Simulation summary

Formula	Symmetry	Method	Result
MnAg11O2	P-3m1	r²SCAN	total magnetic moment 0.00 μB/formula unit
lithium zinc nitride	Pnma	HSE	total spin moment 0.00 μB per formula unit